Crystal; Space group; System; Theory; Remark; Result
ZrPb2O2Se2; I4/mmm; [110] axis strained uniaxially by +3%; r2SCAN meta-GGA; -; "harmonic mean of the directional hole effective masses 0.292 mₑ; strain energy 11.37 meV per atom; uniaxial stress (tension positive) 5.783 GPa"
C18H12N2S2; C2; -; r2SCAN+rVV10; -; "convex hull distance ΔE_hull 232 meV per atom; E_coh 5.30 eV per atom; mass per unit volume 1.46 g/cc"
Ga2CrSbO8; Cmmm; at 600 K; r2SCAN+U; -; "κ_L 6.1 W/(m K); lattice thermal conductivity without isotope scattering 6.1 W/(m K); κ_lat (grain size 100 nm) 4.9 W/(m K); thermal diffusivity α (lattice only) 1.6 mm²/s; isochoric heat capacity Cv 3.72 MJ/(m³ K); anharmonic linewidth/frequency (heat-capacity-weighted, %) 4.8"
Sc6CoTe2; P-62m; -; r2SCAN meta-GGA; -; E_f -0.69 eV per atom
Sr3Te2S; P-3m1; -; r2SCAN+rVV10; -; "vibrational contribution to the free energy at 50 K 21 meV per atom; vibrational contribution to the free energy at 100 K 15 meV per atom; vibrational contribution to the free energy at 200 K -11 meV per atom; vibrational contribution to the free energy at 298 K -49 meV per atom; vibrational contribution to the free energy at 600 K -209 meV per atom; vibrational contribution to the free energy at 1000 K -481 meV per atom"
AgHgPS4; Pc; (010) surface, ending in S over HgS, from the bulk band edges; HSE06 hybrid DFT; -; VBM depth below vacuum 6.52 eV
Na3BO3; P21/c; -; HSE06 hybrid DFT; -; calculated electronic band gap 4.83 eV
Al2CoLa5; Pbam; -; r2SCAN meta-GGA; -; "intraband plasma frequency 2.07 eV; root-mean-square Fermi velocity 2.30 ×10⁵ m/s; ρ·λ 28.7 ×10⁻¹⁶ Ω m²; ħω_p,min 1.77 eV; max. plasma freq. 2.25 eV; ρ_0λ along the best axis 25.3 ×10⁻¹⁶ Ω m²"
SrLa2Mg; Immm; -; r2SCAN meta-GGA; -; mean atomic volume 37.5 A^3/atom
AuRh2Ti3; P4/mmm; -; r2SCAN + SOC; -; "magnetocrystalline anisotropy constant 0.12 MJ/m³; E_MAE 0.034 meV per magnetic atom; spin-only magnetisation 0.23 T"
C9H14BrCl3; P-1; -; HSE06 hybrid DFT; -; "calculated E_g (direct) 5.53 eV; calculated band gap including spin-orbit coupling 5.45 eV"
Fm-3m ZrN(100) on F-43m GaN(100); -; -; r2SCAN+rVV10 with HSE06 band edges; this method failed a lab check: a barrier's change between two metals on one substrate; "barrier height Φ_Bn 1.05 eV; barrier height Φ_Bp 1.95 eV"
Zn4MgBa2Si3; P-4m2; -; r2SCAN meta-GGA; -; "average Bader charge of Ba 1.19 e; average Bader charge of Mg 1.39 e; average Bader charge of Zn -0.27 e; average Bader charge of Si -0.89 e"
BeHgSe2; I-42d; Eu_Hg, growth conditions most conducive to defect formation; r2SCAN with HSE06 band edges; -; defect formation energy at mid-gap 1.15 eV
BiYBa2O6; R-3; -; r2SCAN meta-GGA; -; "convex hull distance ΔE_hull 0.0 meV per atom; E_coh 5.43 eV per atom; mass per unit volume 7.00 g/cc; DFT+SOC formation energy -2.627 eV per atom"
AuPt3La2Si4; P-4m2; -; r2SCAN meta-GGA; -; density of electronic states at ε_F 0.42 per eV per atom